Calculated properties

Task: estimate the DFT-LDA result for Cd3Se3TeZn (space group R3m, rhombohedral).
Answer: unit cell volume (hexagonal axes) 643.6 Å³ and number of atoms in the cell 24

Q: What does DFT (PBEsol) give for In4N3P (space group Cc, monoclinic)?
A: The unit cell volume (Z = 4) is 562.8 Å³ and the volume per atom is 17.59 Å³.

Task: estimate the DFT (PBEsol) result for Hf2KO6Sc (space group Amm2, orthorhombic).
Answer: cell volume V 270.8 Å³ and number of formula units Z 2

Q: What does MACE-MPA-0 (machine-learned potential) give for C5Pb2Sn3 (space group C2, monoclinic)?
A: The unit-cell volume is 341.8 Å³ and the number of atoms in the cell is 20.

Q: What does WC give for sodium hexafluoroscandate (space group Fm-3m, cubic)?
A: The unit cell volume is 581.5 Å³ and the number of formula units Z is 4.

Task: estimate the r2SCAN meta-GGA result for HfPt4TiZr2 (space group Cm, monoclinic).
Answer: unit cell volume 293.0 Å³ and number of formula units Z 2

Q: What does r2SCAN+rVV10 give for B2BaBi2O7 (space group P63/m, hexagonal)?
A: The unit cell volume is 999.4 Å³ and the number of formula units Z is 6.

Task: estimate the r2SCAN meta-GGA result for CaN8 (space group Im-3m, cubic).
Answer: volume of the unit cell (18 atoms) 344.9 Å³

Task: estimate the r2SCAN meta-GGA result for Na2YBiTe4 (space group P2/m).
Answer: volume of the conventional unit cell (Z = 1) 259.4 Å³ and volume per atom 32.43 Å³

Task: estimate the r2SCAN meta-GGA result for Fe2Pd4S3Se (space group Cm, monoclinic).
Answer: unit cell volume 293.7 Å³ and number of atoms in the cell 20

Q: What does DFT (PBEsol) give for Al6Cu3Rh (space group P3m1, trigonal)?
A: The volume of the unit cell is 147.2 Å³ and the number of formula units Z is 1.

Task: estimate the r2SCAN meta-GGA result for Nb2Mn3Si (space group P63/mmc).
Answer: unit cell volume 164.3 Å³ and number of formula units Z 2

Task: estimate the r2SCAN meta-GGA result for NbO2 (space group Fm-3m).
Answer: conventional cell volume (Z = 4) 122.9 Å³

Q: What does DFT (PBE) give for ferroelectric lithium tantalate (space group R3c, rhombohedral)?
A: The unit cell volume (hexagonal axes, 30 atoms) is 325.0 Å³.

Task: estimate the HSE06 hybrid DFT result for As4BeCdSn2 (space group I-42m, tetragonal).
Answer: unit-cell volume 399.2 Å³ and number of atoms in the cell 16

Q: What does r2SCAN meta-GGA give for cesium hexafluoroiodate(V) (space group R-3m, rhombohedral)?
A: The cell volume (hexagonal axes) is 475.6 Å³ and the number of formula units Z is 3.